With r2SCAN meta-GGA, we obtain for GeMoZr (P4/nmm, #129) a mass per unit volume of 8.15 g/cc, an E_coh per atom of 5.65 eV per atom and a density of states at the Fermi level of 0.643 per eV per atom.